palladium (Pd); r²SCAN; unit cell volume 60.28 Å³; number of atoms in the cell 4; volume per atom 15.07 Å³
Mg4P2Se in P4/mmm, tetragonal; LDA; unit cell volume 144.1 Å³; number of atoms in the cell 7; volume per atom 20.59 Å³
germanium(IV) sulfide (GeS2) in Fdd2, orthorhombic; r²SCAN; volume of the unit cell (72 atoms) 1930 Å³; volume per atom 26.81 Å³
MgPt2Si2 in C2/m; GGA-PBEsol; cell volume (10 atoms) 163.5 Å³
VMn2Si in P4/mmm, tetragonal; vdW-DF2; conventional cell volume 47.82 Å³; number of formula units Z 1
Ga4B3Sb7 in R3m, rhombohedral; PET-OMAD-S (machine-learned potential); unit cell volume (hexagonal axes, 42 atoms) 990.1 Å³; volume per atom 23.57 Å³
CsTiF4 in P4/nmm, tetragonal; r2SCAN+U; volume of the unit cell (24 atoms) 414.0 Å³
Sc5Nb2C7 in Cmmm, orthorhombic; GGA-PBEsol; unit-cell volume (28 atoms) 362.0 Å³; volume per atom 12.93 Å³